| Crystal | Symmetry | Theory | Result |
|---|---|---|---|
| Pd2Te4Se3 | P3m1 | r2SCAN+rVV10 | volume of the unit cell 220.0 Å³; number of formula units Z 1 |
| potassium sodium neptunium chloride K2NaNpCl6 | P2_1/c | r2SCAN+U | conventional cell volume 589.8 Å³; number of atoms in the cell 20; volume per atom 29.49 Å³ |
| intermetallic Os2WAl | Fm-3m | r²SCAN | unit cell volume (16 atoms) 229.8 Å³; volume per atom 14.36 Å³ |
| intermetallic TiAuZn2 | Fm-3m | PET-OMAD-S (machine-learned potential) | unit-cell volume (16 atoms) 235.6 Å³ |
| SrCaHfSnO6 | I-4 | MACE-MPA-0 (machine-learned potential) | unit-cell volume 268.3 Å³; number of atoms in the cell 20 |
| cadmium gold antimonide CdAuSb | P6_3mc | MACE-MPA-0 (machine-learned potential) | volume of the unit cell 146.9 Å³; number of atoms in the cell 6 |
| silver(I) orthoborate | R-3c | r²SCAN | volume of the unit cell (hexagonal axes, 84 atoms) 1144 Å³ |
| lead cadmium sulfide Pb2CdS3 | Amm2 | GGA-PBEsol | cell volume V (24 atoms) 568.7 Å³ |
| Hg2SSe | P3m1 | Stillinger-Weber (force field) | unit cell volume 106.3 Å³; number of formula units Z 1; volume per atom 26.57 Å³ |
| sodium monouranate | I4/mmm | HISS+SOC | unit cell volume (Z = 2) 215.0 Å³; volume per atom 15.36 Å³ |
| AsSeI | P2_1/m | MACE-MPA-0+D3(BJ) (machine-learned potential) | cell volume V (6 atoms) 178.1 Å³ |
| lithium manganese titanium selenide Li2MnTiSe4 | P2/m | r²SCAN | unit cell volume 154.3 Å³; number of formula units Z 1; volume per atom 19.29 Å³ |
| La4InSb2 | I-42d | r2SCAN+rVV10 | volume of the unit cell (28 atoms) 921.5 Å³ |
| NaLi4NBr2 | R-3m | r²SCAN | volume of the unit cell (hexagonal axes, 24 atoms) 391.8 Å³ |
| titanium telluride Ti5Te4 | I4/m | GGA-PBEsol | unit cell volume (18 atoms) 371.6 Å³ |
| indium gallium nitride InGa6N7 | R3m | GFN1-xTB (tight binding) | cell volume (hexagonal axes) 564.1 Å³; number of formula units Z 3 |